Computed values

Compound & Symmetry & Method & Result \\
\hline
ZnTl$_2$GeCl$_6$ & R-3 & r2SCAN+rVV10 & average Tl Bader charge 0.79 e; average Zn Bader charge 1.23 e; average Ge Bader charge 1.22 e; average Cl Bader charge -0.67 e \\
CdHgSe$_2$ & R3m & r2SCAN+rVV10 & average Hg Bader charge 0.43 e; average Cd Bader charge 0.81 e; average Se Bader charge -0.62 e \\
CuLi$_4$At$_5$ & R3m & r2SCAN+rVV10 & average Li Bader charge 0.88 e; average Cu Bader charge 0.29 e; average At Bader charge -0.77 e \\
C$_{18}$H$_{15}$BrO$_3$ & P2$_1$ & r2SCAN+rVV10 & average C Bader charge 0.15 e; average H Bader charge 0.06 e; average O Bader charge -1.18 e; average Br Bader charge -0.07 e \\
La12AgIn3 & P4/mmm & r2SCAN meta-GGA & average La Bader charge 0.56 e; average Ag Bader charge -1.53 e; average In Bader charge -1.72 e \\
InIrTi & C2/m & r2SCAN meta-GGA & average Ti Bader charge 1.47 e; average Ir Bader charge -1.83 e; average In Bader charge 0.37 e \\
Pb$_2$SrBaO$_6$ & Pmc2$_1$ & r2SCAN meta-GGA & average Ba Bader charge 1.59 e; average Sr Bader charge 1.64 e; average Pb Bader charge 2.10 e; average O Bader charge -1.24 e \\
GaInCu$_2$Te$_4$ & I-42m & r2SCAN+rVV10 & average Cu Bader charge 0.21 e; average In Bader charge 0.80 e; average Ga Bader charge 0.68 e; average Te Bader charge -0.47 e \\